DFT results

triclinic C5H8N4O6 (P-1)
functional: r2SCAN+rVV10
H–O nearest-neighbor distance: 0.98 angstrom
H–N nearest-neighbor distance: 1.01 angstrom
C–H nearest-neighbor distance: 1.08 angstrom
C–O nearest-neighbor distance: 1.23 angstrom
O–N nearest-neighbor distance: 1.23 angstrom
C–N nearest-neighbor distance: 1.31 angstrom

Nb3Fe8Al (R3m)
functional: r2SCAN
shortest Fe–Fe bond length: 2.40 angstrom
Nb–Fe nearest-neighbor distance: 2.79 angstrom
Fe–Al nearest-neighbor distance: 2.81 angstrom